Within r2SCAN+rVV10, WC-type ZrTe(10-11) on top of hexagonal MgB2(10-11) is found to have an ideal work of separation (W_sep) of 2.12 J/m^2, a shortest distance across the interface of 2.26 Å and a contact potential difference (CPD) of -0.338 eV.
TiO2(112) [I41/amd] on top of rhombohedral MnTiO3(01-12) was studied in r2SCAN+rVV10, where its ideal work of separation (W_sep) equals 1.92 J/m^2, its shortest distance across the interface equals 1.89 Å and its interfacial dipole energy equals 1.23 eV.
Within r2SCAN+rVV10, Pt(111) in contact with SrO-terminated SrTiO3(001) (remark: this method failed a lab check: a work of adhesion's change between two substrates) is found to have a separation work of 1.04 J/m^2, a W_adh (upper limit 2 × metal surface energy) of 1.04 J/m^2 and a wetting angle of 120 °.
Within r2SCAN+rVV10, Pm-3m AuZn(100) on P4/nmm BaHCl(001) (remark: this method failed a lab check: work of separation) is found to have an ideal work of separation (W_sep) of 0.52 J/m^2.
Within r2SCAN+rVV10, orthorhombic LaGaO3(001) on top of cubic La2Hf2O7(110) is found to have an ideal work of separation (W_sep) of 0.98 J/m^2, a shortest distance across the interface of 2.08 Å and an interfacial dipole energy of 0.70 eV.
tetragonal ZnGeP2(110) on top of trigonal SrMg2As2(0001) was studied in r2SCAN+rVV10, where its ideal work of separation (W_sep) equals 0.81 J/m^2, its shortest distance across the interface equals 2.45 Å and its interfacial dipole energy equals 1.33 eV.
trigonal SrZn2P2(0001) on top of cubic HfO2(111) was studied in r2SCAN+rVV10, where its ideal work of separation (W_sep) equals 0.551 J/m^2, its shortest distance across the interface equals 2.03 Å and its interfacial dipole energy equals 0.841 eV.
Within r2SCAN+rVV10, TiSi2-type RuAl2(001) on top of cubic PbS(110) is found to have an ideal work of separation (W_sep) of 1.41 J/m^2 and a shortest distance across the interface of 2.37 Å.
Nb(110) in contact with OsO2(101) was studied in r2SCAN+rVV10 (remark: this method failed its lab check), where its separation work equals 4.53 J/m^2, its W_adh (upper limit 2 × metal surface energy) equals 4.53 J/m^2 and its wetting angle equals 34 °.
I41/amd ZrSiO4(110) on Pm-3m Ca3PN(100) was studied in r2SCAN+rVV10, where its ideal work of separation (W_sep) equals 1.98 J/m^2, its shortest distance across the interface equals 1.91 Å and its interfacial dipole energy equals 1.01 eV.
Within r2SCAN+rVV10, AgMg(110) in contact with KCl(001) (remark: this method failed a lab check: a work of adhesion's change between two substrates) is found to have a separation work of 0.41 J/m^2, a W_adh (upper limit 2 × metal surface energy) of 0.41 J/m^2 and a wetting angle of 129 °.
Within r2SCAN+rVV10, cubic AcH2(110) on top of orthorhombic Zn2SnO4(010) [spinel (110)] (remark: this method failed a lab check: work of separation) is found to have an ideal work of separation (W_sep) of 3.23 J/m^2.
Within r2SCAN+rVV10, cubic GaAs(110) on top of M'-GdTaO4(001) is found to have an ideal work of separation (W_sep) of 0.601 J/m^2, a shortest distance across the interface of 1.94 Å and an interfacial dipole energy of 0.507 eV.
orthorhombic Zr3AlN(001) on top of hexagonal CaP(10-10) was studied in r2SCAN+rVV10 (remark: this method failed a lab check: work of separation), where its ideal work of separation (W_sep) equals 1.95 J/m^2.
Within r2SCAN+rVV10, Co(0001) in contact with TiN(001) is found to have a separation work of 2.66 J/m^2, a W_adh (upper limit 2 × metal surface energy) of 2.66 J/m^2, a wetting angle of 87.6 ° and an interfacial separation of 2.11 Å.
Within r2SCAN+rVV10, orthorhombic CaTiO3(010) on top of cubic SrMnO3(100) is found to have an ideal work of separation (W_sep) of 3.54 J/m^2, a shortest distance across the interface of 1.85 Å and an interfacial dipole energy of -3.02 eV.
cubic TiN(100) on top of trigonal BaMg2Bi2(0001) was studied in r2SCAN+rVV10 (remark: this method failed a lab check: work of separation), where its ideal work of separation (W_sep) equals 0.743 J/m^2.
cubic CsPbCl3(100) on top of tetragonal CaHI(001) was studied in r2SCAN+rVV10, where its ideal work of separation (W_sep) equals 0.22 J/m^2, its shortest distance across the interface equals 3.86 Å and its interfacial dipole energy equals -0.39 eV.
Within r2SCAN+rVV10, cubic ZrC(100) on top of tetragonal Cu2WS4(001) (remark: this method failed a lab check: work of separation) is found to have an ideal work of separation (W_sep) of 0.490 J/m^2.
Within r2SCAN+rVV10, monoclinic LaNbO4(010) on top of zircon-type HfSiO4(110) is found to have an ideal work of separation (W_sep) of 0.998 J/m^2, a shortest distance across the interface of 2.03 Å and an interfacial dipole energy of -0.717 eV.
Within r2SCAN+rVV10, rock-salt NaH(100) on top of cubic BeS(110) is found to have an ideal work of separation (W_sep) of 0.65 J/m^2, a shortest distance across the interface of 1.43 Å and an interfacial dipole energy of -2.25 eV.
Within r2SCAN+rVV10, Mo(110) in contact with InTaO4(−111) (remark: this method failed a lab check: a work of adhesion's change between two substrates) is found to have a separation work of 2.22 J/m^2, a W_adh (upper limit 2 × metal surface energy) of 2.22 J/m^2 and a wetting angle of 110 °.
I4/mcm Zr2Si(001) on Fm-3m TiC(100) was studied in r2SCAN+rVV10, where its ideal work of separation (W_sep) equals 3.68 J/m^2, its shortest distance across the interface equals 1.81 Å and its contact potential difference (CPD) equals -0.383 eV.
Within r2SCAN+rVV10, cubic CdS(110) on top of orthorhombic Sb2Se3(100) is found to have an ideal work of separation (W_sep) of 0.36 J/m^2, a shortest distance across the interface of 3.09 Å and an interfacial dipole energy of 0.64 eV.